{"formula": "wurtzite CdSe", "sg": "P63mc", "case": "+2.25% shear strain between [0001] and [11-20]", "xc": "LAK", "CBM effective mass [m₀]": 0.11, "lab value": "unstrained CdSe (P63mc): electron mass 0.13 m_e (at Γ)"}
{"formula": "Cs6CdBr8", "sg": "Fm-3m, No. 225", "xc": "r2SCAN+rVV10 shifted to the HSE06 gap", "refractive index extrapolated to infinite wavelength": 1.63, "electronic part of the relative permittivity (ε_el)": 2.65, "refractive index at 589 nm": 1.65, "V_d": 33, "photon energy at which the direct absorption coefficient reaches 1 μm⁻¹ [eV]": 4.62, "theoretical blueshift of the absorption onset from the bandgap [eV]": 0.11}